Simulation summary

r²SCAN predicts that BiMgZnInO6 (space group R3) has a computed band gap Eg of 1.3 eV.